Ca2ScRh4Sb3 (space group P-4m2, No. 115)
functional: DFT-r2SCAN
N(E_F) including spin-orbit coupling: 0.53 per eV per atom

Hf0.79La0.21O1.895 glass
functional: r²SCAN+rVV10
remark: a learned potential made the glass
harmonic heat capacity at 100 K: 0.124 J g⁻¹ K⁻¹
harmonic heat capacity at 150 K: 0.181 J g⁻¹ K⁻¹
harmonic heat capacity at 200 K: 0.224 J g⁻¹ K⁻¹
harmonic heat capacity at 250 K: 0.256 J g⁻¹ K⁻¹
harmonic heat capacity at 300 K: 0.280 J g⁻¹ K⁻¹
harmonic heat capacity at 400 K: 0.309 J g⁻¹ K⁻¹